First-principles data

orthorhombic ScFe5Al7 (Imm2, #44) by r²SCAN -> stiffness coefficient c11 286 GPa, stiffness coefficient c12 68.7 GPa, stiffness coefficient c13 38.2 GPa, stiffness coefficient c22 291 GPa, stiffness coefficient c23 32.2 GPa, stiffness coefficient c33 297 GPa